Simulation summary

ordered La3CuSi0.5Ge0.5Se7 in P3
functional: r2SCAN
volume of the conventional unit cell: 620.0 Å³
number of atoms in the cell: 24

AgAu4Sb3Sr2 in P-4m2
functional: PBEsol
volume of the conventional unit cell: 241.4 Å³
number of formula units Z: 1

CuPt2Sc in I4/mmm
functional: r2SCAN
volume of the conventional unit cell: 121.9 Å³
number of formula units Z: 2

AgHg2InS4 in I-4
functional: r2SCAN+rVV10
volume of the conventional unit cell (16 atoms): 398.4 Å³

S16Se13Ti2W8 in P-1
functional: r2SCAN+rVV10
volume of the conventional unit cell (Z = 1): 852.2 Å³

TbAuAl2 in Cmcm
functional: r2SCAN
volume of the conventional unit cell: 309.4 Å³
number of formula units Z: 4

CaRh2O6 in P-31m
functional: PBEsol
volume of the conventional unit cell: 111.2 Å³
number of atoms in the cell: 9
volume per atom: 12.35 Å³

ordered In0.8Al0.2P0.2Sb0.8 in R3m
functional: HSE06
volume of the conventional unit cell (hexagonal axes, 30 atoms): 958.5 Å³

Cr3RhS6 in R-3
functional: r2SCAN
volume of the conventional unit cell (hexagonal axes, Z = 3): 512.7 Å³
volume per atom: 17.09 Å³

Co3AsTe4 in I-42m
functional: PBEsol
volume of the conventional unit cell (16 atoms): 376.0 Å³
volume per atom: 23.50 Å³

Mg2MnRuN4 in P2/m
functional: r2SCAN
volume of the conventional unit cell: 75.92 Å³
number of atoms in the cell: 8

AuK5O2Te in P4/mmm
functional: PBEsol+D3(BJ)
volume of the conventional unit cell (Z = 1): 249.2 Å³

Au4Ba4BiSb3 in P-43m
functional: PBEsol
volume of the conventional unit cell: 374.1 Å³
number of atoms in the cell: 12

As3GeLa8Se4 in R-3m
functional: r2SCAN+rVV10
volume of the conventional unit cell (hexagonal axes, Z = 3): 1392 Å³
volume per atom: 29.01 Å³

Hf3S4Se8Ti2Zr in P1
functional: r2SCAN+D3(BJ)
volume of the conventional unit cell (Z = 1): 419.4 Å³

CaIn2Sb in C2/m
functional: r2SCAN
volume of the conventional unit cell (8 atoms): 216.0 Å³
volume per atom: 27.00 Å³

Ag2SnSe2Te in Cmc21
functional: HSE06
volume of the conventional unit cell: 720.1 Å³
number of atoms in the cell: 24

AsFeTe in P2_1/c
functional: PET-OMat-S (machine-learned potential)
volume of the conventional unit cell (12 atoms): 217.7 Å³

fluorite-type nickel disilicide
functional: PET-OMat-S (machine-learned potential)
volume of the conventional unit cell: 160.0 Å³
number of formula units Z: 4
volume per atom: 13.34 Å³

GaInTe5 in I-4
functional: PBEsol
volume of the conventional unit cell: 443.7 Å³
number of atoms in the cell: 14
volume per atom: 31.69 Å³

Ca4Ti3O10 in Pbca
functional: r2SCAN
volume of the conventional unit cell (Z = 4): 794.2 Å³
volume per atom: 11.68 Å³

O9Ru2SnSr3 in Cmmm
functional: PBE
volume of the conventional unit cell (Z = 2): 389.8 Å³

LiCrO2 (lithium chromium oxide) in C2/m
functional: PBEsol
volume of the conventional unit cell: 67.69 Å³
number of formula units Z: 2

AlBaIn in I4/mmm
functional: optB88-vdW
volume of the conventional unit cell: 379.0 Å³
number of atoms in the cell: 12

Br3Li7O2 in Cmmm
functional: PBE
volume of the conventional unit cell: 364.6 Å³
number of atoms in the cell: 24

AuBr6CuK2 in I4/mmm
functional: r2SCAN
volume of the conventional unit cell: 614.7 Å³
number of formula units Z: 2

Al3In2LiS4Se4 in P-4
functional: PET-OMAD-S (machine-learned potential)
volume of the conventional unit cell (14 atoms): 332.7 Å³
volume per atom: 23.76 Å³

La5Te3 in P6_3/mcm
functional: r2SCAN+rVV10
volume of the conventional unit cell (16 atoms): 513.9 Å³

Ni6PtPd in Cm
functional: MACE-MPA-0 (machine-learned potential)
volume of the conventional unit cell (48 atoms): 583.9 Å³

AcGaO3 in R-3c
functional: r2SCAN
volume of the conventional unit cell (hexagonal axes, 30 atoms): 369.3 Å³

stannite CdCu2SiTe4
functional: r2SCAN+rVV10
volume of the conventional unit cell: 440.8 Å³
number of atoms in the cell: 16

AlF8Nb in Amm2
functional: PBEsol
volume of the conventional unit cell (20 atoms): 284.4 Å³
volume per atom: 14.22 Å³